Computed values

With r2SCAN+rVV10, we obtain for Hg₇Tl₅ (C2/m) a volume of the unit cell of 639.1 Å³, a number of formula units Z of 2 and a volume per atom of 26.63 Å³. With BEEF-vdW, we obtain for HfCoNiIn (I-4m2) (remark: doubtful) a volume of the unit cell (8 atoms) of 124.8 Å³. With PET-OMat-S (machine-learned potential), we obtain for low cristobalite (silicon(IV) oxide) a volume of the unit cell of 183.3 Å³, a number of atoms in the cell of 12 and a volume per atom of 15.27 Å³. Calculations on MgZnO₂ (P3m1) with GGA-PBEsol yield a volume of the unit cell of 142.0 Å³ and a number of formula units Z of 3. With GGA-PBEsol, we obtain for MoCd₆ (Fm3̄m) a volume of the unit cell (Z = 4) of 586.1 Å³. With GGA-PBEsol, we obtain for zinc-blende magnesium monoxide a volume of the unit cell of 95.68 Å³ and a number of atoms in the cell of 8. With GGA-PBEsol, we obtain for Ac₂NOBr (P3m1) a volume of the unit cell of 118.9 Å³, a number of atoms in the cell of 5 and a volume per atom of 23.77 Å³. With GFN1-xTB (tight binding), we obtain for zinc-blende indium monophosphide (F4̄3m) a volume of the unit cell (Z = 4) of 213.3 Å³. With LDA, we obtain for ordered PbZr₀.₅Ti₀.₅O₃ (P4/mmm) a volume of the unit cell (10 atoms) of 128.9 Å³. Calculations on YHfNO₂ (I2₁2₁2₁) with r²SCAN yield a volume of the unit cell (Z = 4) of 261.5 Å³ and a volume per atom of 13.07 Å³. With AM05, we obtain for Co (Im-3m) a volume of the unit cell (2 atoms) of 21.03 Å³ and a volume per atom of 10.52 Å³. Calculations on D0a NbNi₃ with r²SCAN yield a volume of the unit cell (8 atoms) of 96.32 Å³.